Simulation summary

Formula & Symmetry & Functional & Result \\
\hline
CaFLiO6Ta2 & Imma, #74 & DFT (r2SCAN) & cell volume V (44 atoms) 555.7 Å³; volume per atom 12.63 Å³ \\
K3O8Ta & I-42m, #121 & DFT (r2SCAN) & cell volume V (24 atoms) 360.4 Å³ \\
S4Se2TiZr2 & Cm, #8 & r²SCAN+D3(BJ) & cell volume V (Z = 2) 404.7 Å³; volume per atom 22.49 Å³ \\
CdGa2SrZn & C2, #5 & PET-MAD-S 1.6 (machine-learned potential) & cell volume V (Z = 2) 216.4 Å³ \\
BiO4P & P2_1/m, #11 & DFT (r2SCAN) & cell volume V (Z = 2) 163.0 Å³ \\
WMoRu2 & I4/mmm & DFT (PBEsol) & cell volume V (8 atoms) 115.5 Å³ \\
YScAu2Cd2 & P4/mmm & DFT (r2SCAN) & cell volume V 125.8 Å³; number of atoms in the cell 6 \\
TaNi2Cu & I4/mmm & DFT (r2SCAN) & cell volume V (Z = 2) 98.79 Å³ \\